formula	symmetry	method	remark	result
KDy(CO$_{3}$)$_{2}$	C2/c	r2SCAN	-	mean Bader charge (K) 0.89 e; mean Bader charge (Dy) 2.32 e; mean Bader charge (C) 2.37 e; mean Bader charge (O) -1.32 e
MgScZn$_{4}$	Pmmm	PBEsol	-	formation energy -0.24 eV/atom
TiPdPtGa	F$\bar{4}$3m	r2SCAN	-	permittivity at 633 nm (ε1) 4.9; permittivity at 633 nm (ε2) 17
GdAs	Fm-3m	r2SCAN+rVV10	-	largest spin moment within a sphere 7.03 μB
Ag$_{3}$SiP$_{7}$	P2$_{1}$/m	r2SCAN with spin–orbit coupling	The undoped crystal's own electrons and holes change the coefficient by 10 μV/K or more up to 10¹⁸ per cm³ at 600 K and up to 10¹⁹ at 900 K, and the second set's often at heavier doping and lower temperature too. Those values hang on the gap, and on giving electrons and holes the same relaxation time. r2SCAN usually makes a gap too narrow. HSE06 gives these bands a gap of 0.96 eV	undoped conductivity over relaxation time (third, 300 K) 1.5e-05 ×10¹⁸ per Ω m s; undoped conductivity over relaxation time (third, 600 K) 0.014 ×10¹⁸ per Ω m s; undoped conductivity over relaxation time (third, 900 K) 0.19 ×10¹⁸ per Ω m s
BaBi$_{2}$O$_{6}$	P$\bar{3}$1m	r2SCAN	-	highest polar longitudinal frequency 572 cm-1
LaNiTeO6	C2	r2SCAN+U	-	bulk over shear modulus 2.54; longitudinal sound speed 6.03 km/s; transverse sound speed 3.07 km/s; mean sound speed 3.44 km/s; Debye temperature 433 K; minimum lattice thermal conductivity 1.2 W/(m K)
Ni$_{5}$Li	P4/mmm	r2SCAN	-	lowest optical phonon at the zone centre (negative if imaginary) 88.09 cm⁻¹